Simulation summary

Within MS1, the lithium thallium sulfide LiTlS in P3m1 is found to have a unit cell volume (Z = 1) of 73.35 Å³ and a volume per atom of 24.45 Å³.
Within DFT-PBEsol, TaTiMo2 intermetallic in C2/m is found to have a unit cell volume (Z = 2) of 127.3 Å³.
Within DFT-r2SCAN, AgCu5Al2 intermetallic in R-3m is found to have a unit cell volume (hexagonal axes, 24 atoms) of 309.5 Å³ and a volume per atom of 12.90 Å³.
Within DFT-PBEsol, CsRbCa2Bi2 intermetallic in P4mm is found to have a unit cell volume (6 atoms) of 256.5 Å³.